DFT results

Compound  Space group  Functional  Result
TaWSi2As2  P4mm  HISS  volume of the conventional unit cell 92.22 Å³; number of formula units Z 1; volume per atom 15.37 Å³
In<sub>4</sub>As<sub>3</sub>P  P-43m  MACE-MPA-0 (machine-learned potential)  conventional cell volume 231.0 Å³; number of formula units Z 1; volume per atom 28.87 Å³
LaC<sub>6</sub>  Pm-3m  PET-MAD-S 1.6 (machine-learned potential)  conventional cell volume 64.21 Å³; number of formula units Z 1
ThCr2Si2-type Co<sub>2</sub>NdP<sub>2</sub>  -  PBEsol  unit cell volume 139.6 Å³; number of formula units Z 2
LuZr19Sb12N3Br  P312  r2SCAN  unit cell volume (36 atoms) 745.2 Å³
SnCd<sub>2</sub>GeAs<sub>4</sub>  I-4  LDA  unit cell volume 414.4 Å³; number of atoms in the cell 16; volume per atom 25.90 Å³
Sr<sub>4</sub>BaN<sub>2</sub>Te<sub>2</sub>  C2/m  PBEsol0  unit cell volume (18 atoms) 550.5 Å³; volume per atom 30.58 Å³
Mo<sub>2</sub>CrNaO<sub>8</sub>  C2/c  r2SCAN+U  cell volume V (Z = 4) 696.5 Å³
ZnLi<sub>3</sub>  Fm-3m  SCAN  volume of the conventional unit cell (Z = 4) 260.0 Å³
FeZnO<sub>2</sub>  P-4m2  r2SCAN+U  unit-cell volume 48.48 Å³; number of formula units Z 1
CaBaAsP  P3m1  MACE-MPA-0 (machine-learned potential)  unit-cell volume 119.9 Å³; number of formula units Z 1; volume per atom 29.98 Å³
Cd2Mg2S3Se  Pmm2  PBEsol  cell volume (8 atoms) 195.3 Å³